Simulation summary

According to r2SCAN+rVV10, Ag$_{2}$PdGeSe$_{4}$ (I$\bar{4}$, #82) has a ⟨q$_{Bader}$⟩(Ag) of 0.34 e, a ⟨q$_{Bader}$⟩(Pd) of 0.16 e, a ⟨q$_{Bader}$⟩(Ge) of 0.94 e and a ⟨q$_{Bader}$⟩(Se) of -0.44 e.